Computed values

* Co2 Fe3 (space group R$\bar{3}$m, rhombohedral): DFT (r2SCAN) Drude plasma frequency 6.89 eV, RMS Fermi velocity 6.99 ×10⁵ m/s, product of electrical resistivity ρ and carrier mean free path λ 8.84 ×10⁻¹⁶ Ω m², lowest Drude plasma frequency 6.84 eV, largest principal plasma frequency 6.99 eV, ρ$_{0λ}$ along the best axis 8.19 ×10⁻¹⁶ Ω m²
* Al2 Ga4 Zn1 (space group P2$_1$/m, monoclinic): DFT (r2SCAN) Drude plasma frequency 6.75 eV, RMS Fermi velocity 9.48 ×10⁵ m/s, product of electrical resistivity ρ and carrier mean free path λ 11.1 ×10⁻¹⁶ Ω m², lowest Drude plasma frequency 5.36 eV, largest principal plasma frequency 7.88 eV, ρ$_{0λ}$ along the best axis 8.55 ×10⁻¹⁶ Ω m²
* Bi1 Ca2 La1 N1 (space group P4/mmm, tetragonal): r²SCAN+rVV10 Drude plasma frequency 3.35 eV, RMS Fermi velocity 4.77 ×10⁵ m/s, product of electrical resistivity ρ and carrier mean free path λ 22.1 ×10⁻¹⁶ Ω m², lowest Drude plasma frequency 3.16 eV, largest principal plasma frequency 3.45 eV, ρ$_{0λ}$ along the best axis 21.2 ×10⁻¹⁶ Ω m²
* Co1 Ir1 Mg1 (space group Imma, orthorhombic): DFT (r2SCAN) Drude plasma frequency 4.75 eV, RMS Fermi velocity 5.16 ×10⁵ m/s, product of electrical resistivity ρ and carrier mean free path λ 12.1 ×10⁻¹⁶ Ω m², lowest Drude plasma frequency 3.94 eV, largest principal plasma frequency 5.23 eV, ρ$_{0λ}$ along the best axis 10.2 ×10⁻¹⁶ Ω m²
* P7 Ru12 Zn2 (space group P$\bar{6}$, hexagonal): DFT (r2SCAN) Drude plasma frequency 0.81 eV, RMS Fermi velocity 1.01 ×10⁵ m/s, product of electrical resistivity ρ and carrier mean free path λ 87.1 ×10⁻¹⁶ Ω m², lowest Drude plasma frequency 0.49 eV, largest principal plasma frequency 1.21 eV, ρ$_{0λ}$ along the best axis 41.1 ×10⁻¹⁶ Ω m²
* Ga3 Ni1 V12 (space group Pmmm, orthorhombic): DFT (r2SCAN) Drude plasma frequency 1.97 eV, RMS Fermi velocity 1.34 ×10⁵ m/s, lowest Drude plasma frequency 1.79 eV, largest principal plasma frequency 2.10 eV
* La2 Pd1 Zn7 (space group P$\bar{4}$m2, tetragonal): DFT (r2SCAN) Drude plasma frequency 4.28 eV, RMS Fermi velocity 4.72 ×10⁵ m/s, product of electrical resistivity ρ and carrier mean free path λ 13.7 ×10⁻¹⁶ Ω m², lowest Drude plasma frequency 3.50 eV, largest principal plasma frequency 4.62 eV, ρ$_{0λ}$ along the best axis 11.5 ×10⁻¹⁶ Ω m²
* MgPt6Zn (space group P4/mmm): DFT (r2SCAN) Drude plasma frequency 6.04 eV, RMS Fermi velocity 4.67 ×10⁵ m/s, product of electrical resistivity ρ and carrier mean free path λ 7.12 ×10⁻¹⁶ Ω m²
* Hf1 N4 Ta1 Y2 (space group P2/m, monoclinic): DFT (r2SCAN) Drude plasma frequency 5.62 eV, RMS Fermi velocity 7.48 ×10⁵ m/s, product of electrical resistivity ρ and carrier mean free path λ 12.2 ×10⁻¹⁶ Ω m², lowest Drude plasma frequency 5.29 eV, largest principal plasma frequency 5.80 eV, ρ$_{0λ}$ along the best axis 11.5 ×10⁻¹⁶ Ω m²
* Cr1 Mo4 Nb3 (space group P4/mmm, tetragonal): DFT (r2SCAN) Drude plasma frequency 6.58 eV, RMS Fermi velocity 7.15 ×10⁵ m/s, product of electrical resistivity ρ and carrier mean free path λ 8.81 ×10⁻¹⁶ Ω m², lowest Drude plasma frequency 5.59 eV, largest principal plasma frequency 7.02 eV, ρ$_{0λ}$ along the best axis 7.84 ×10⁻¹⁶ Ω m²
* C3 Hf4 N2 Sc1 (space group R$\bar{3}$m, rhombohedral): DFT (r2SCAN) Drude plasma frequency 4.21 eV, RMS Fermi velocity 7.57 ×10⁵ m/s, product of electrical resistivity ρ and carrier mean free path λ 22.0 ×10⁻¹⁶ Ω m², lowest Drude plasma frequency 3.11 eV, largest principal plasma frequency 4.67 eV, ρ$_{0λ}$ along the best axis 18.7 ×10⁻¹⁶ Ω m²
* Ti4GaGeN2 (space group P-6m2): DFT (r2SCAN) Drude plasma frequency 4.09 eV, RMS Fermi velocity 4.30 ×10⁵ m/s, product of electrical resistivity ρ and carrier mean free path λ 13.9 ×10⁻¹⁶ Ω m², lowest Drude plasma frequency 2.88 eV, largest principal plasma frequency 4.58 eV, ρ$_{0λ}$ along the best axis 11.9 ×10⁻¹⁶ Ω m²
* Ga4 Ir2 Rh1 Sr1 (space group R$\bar{3}$m, rhombohedral): DFT (r2SCAN) Drude plasma frequency 3.56 eV, RMS Fermi velocity 4.36 ×10⁵ m/s, product of electrical resistivity ρ and carrier mean free path λ 20.5 ×10⁻¹⁶ Ω m², lowest Drude plasma frequency 1.91 eV, largest principal plasma frequency 4.15 eV, ρ$_{0λ}$ along the best axis 16.4 ×10⁻¹⁶ Ω m²
* Y2Fe2Rh2IrB4 (space group Fmmm): DFT (r2SCAN) Drude plasma frequency 2.46 eV, RMS Fermi velocity 2.82 ×10⁵ m/s, product of electrical resistivity ρ and carrier mean free path λ 26.2 ×10⁻¹⁶ Ω m², lowest Drude plasma frequency 2.09 eV, largest principal plasma frequency 3.01 eV, ρ$_{0λ}$ along the best axis 16.9 ×10⁻¹⁶ Ω m²
* Al6 Pt1 Si2 (space group P$\bar{6}$2m, hexagonal): DFT (r2SCAN) Drude plasma frequency 5.51 eV, RMS Fermi velocity 9.06 ×10⁵ m/s, product of electrical resistivity ρ and carrier mean free path λ 16.1 ×10⁻¹⁶ Ω m², lowest Drude plasma frequency 4.39 eV, largest principal plasma frequency 7.26 eV, ρ$_{0λ}$ along the best axis 9.95 ×10⁻¹⁶ Ω m²
* Mn9 Mo2 Zr1 (space group Cm, monoclinic): DFT (r2SCAN) Drude plasma frequency 1.68 eV, RMS Fermi velocity 1.56 ×10⁵ m/s, product of electrical resistivity ρ and carrier mean free path λ 29.5 ×10⁻¹⁶ Ω m², lowest Drude plasma frequency 1.31 eV, largest principal plasma frequency 1.94 eV, ρ$_{0λ}$ along the best axis 22.4 ×10⁻¹⁶ Ω m²